Simulation summary

CoAu2Zn8 (Immm) was studied in r2SCAN meta-GGA, where its DOS(EF) (with SOC) equals 0.26 per eV per atom. ScZrNiPt (F-43m) was studied in r2SCAN meta-GGA, where its DOS(EF) (with SOC) equals 0.80 per eV per atom and its atomization energy per atom with SOC equals 5.60 eV/atom. Ta2NbAu (P4/mmm) was studied in r2SCAN meta-GGA, where its DOS(EF) (with SOC) equals 0.83 per eV per atom. Within r2SCAN meta-GGA, BaIrAl6 (P4/mmm) is found to have a DOS(EF) (with SOC) of 0.37 per eV per atom. Within r2SCAN+rVV10, Ra4Pd (P2/m) is found to have a DOS(EF) (with SOC) of 0.53 per eV per atom. Within r2SCAN meta-GGA, Ni5SnSb (P4/mmm) is found to have a DOS(EF) (with SOC) of 0.50 per eV per atom. Within r2SCAN+rVV10, BaPdBi (P63/mmc) is found to have a DOS(EF) (with SOC) of 0.91 per eV per atom. Within r2SCAN+rVV10, Ag2AuAsSe4 (I-4) is found to have a DOS(EF) (with SOC) of 0.006 per eV per atom. Within r2SCAN meta-GGA, MnPt2Sn4 (R-3m) is found to have a DOS(EF) (with SOC) of 0.24 per eV per atom. TaNb2Rh (P42/mmc) was studied in r2SCAN meta-GGA, where its DOS(EF) (with SOC) equals 0.50 per eV per atom and its atomization energy per atom with SOC equals 6.70 eV/atom. Cs2TmTe3O12 (R-3m) was studied in r2SCAN meta-GGA (remark: 4f levels left out), where its DOS(EF) (with SOC) equals 0.35 per eV per atom. WFe4Al (F-43m) was studied in r2SCAN meta-GGA, where its DOS(EF) (with SOC) equals 0.64 per eV per atom and its atomization energy per atom with SOC equals 4.89 eV/atom. Within r2SCAN meta-GGA, Na2PtH2 (I4/mmm) is found to have a DOS(EF) (with SOC) of 0.06 per eV per atom and an atomization energy per atom with SOC of 2.75 eV/atom. TaV5C3 (C2/m) was studied in r2SCAN meta-GGA, where its DOS(EF) (with SOC) equals 0.64 per eV per atom and its atomization energy per atom with SOC equals 6.43 eV/atom. Within r2SCAN+rVV10, Cs2Hg2SnCl4 (I4/mmm) is found to have a DOS(EF) (with SOC) of 0.07 per eV per atom. Within r2SCAN meta-GGA, Fe13Pt3 (Amm2) is found to have a DOS(EF) (with SOC) of 0.54 per eV per atom and an atomization energy per atom with SOC of 4.84 eV/atom. Within r2SCAN meta-GGA, CeIr2Si (I41/amd) is found to have a DOS(EF) (with SOC) of 0.71 per eV per atom. ScRh2Ir (Cmmm) was studied in r2SCAN meta-GGA, where its DOS(EF) (with SOC) equals 0.74 per eV per atom and its atomization energy per atom with SOC equals 5.80 eV/atom. Within r2SCAN+rVV10, LiNb2OTe4Cl10 (P1) is found to have a DOS(EF) (with SOC) of 0.30 per eV per atom. LaCoIrSn2 (P4/nmm) was studied in r2SCAN meta-GGA, where its DOS(EF) (with SOC) equals 0.52 per eV per atom. BaAu2Zn4 (Pnma) was studied in r2SCAN meta-GGA, where its DOS(EF) (with SOC) equals 0.38 per eV per atom. ordered YNi2Sb0.5As1.5 (P-4m2) was studied in r2SCAN meta-GGA, where its DOS(EF) (with SOC) equals 0.49 per eV per atom. Hf3NbB4 (Amm2) was studied in r2SCAN meta-GGA, where its DOS(EF) (with SOC) equals 0.38 per eV per atom and its atomization energy per atom with SOC equals 6.95 eV/atom. Within r2SCAN meta-GGA, Li2HfAl9 (P4/mmm) is found to have a DOS(EF) (with SOC) of 0.29 per eV per atom and an atomization energy per atom with SOC of 3.66 eV/atom. CaIn6Sn5 (Immm) was studied in r2SCAN meta-GGA, where its DOS(EF) (with SOC) equals 0.46 per eV per atom. Ca4Ir6O19 (I23) was studied in r2SCAN meta-GGA, where its DOS(EF) (with SOC) equals 0.33 per eV per atom and its atomization energy per atom with SOC equals 5.02 eV/atom. Y2Ir5ZnB2 (P4/mbm) was studied in r2SCAN meta-GGA, where its DOS(EF) (with SOC) equals 0.38 per eV per atom and its atomization energy per atom with SOC equals 6.10 eV/atom. Au2ZrSn (P4/mmm) was studied in r2SCAN meta-GGA, where its DOS(EF) (with SOC) equals 0.55 per eV per atom. Within r2SCAN+rVV10, K2TlNpTe4 (P2/m) is found to have a DOS(EF) (with SOC) of 0.39 per eV per atom. RhPt12Zn3 (P4/mmm) was studied in r2SCAN meta-GGA, where its DOS(EF) (with SOC) equals 0.88 per eV per atom and its atomization energy per atom with SOC equals 4.73 eV/atom. Within r2SCAN meta-GGA, SmMn6Sn6 (P6/mmm) (remark: 4f levels left out) is found to have a DOS(EF) (with SOC) of 0.55 per eV per atom. ThCr2Si2 (I4/mmm) was studied in r2SCAN meta-GGA, where its DOS(EF) (with SOC) equals 0.33 per eV per atom.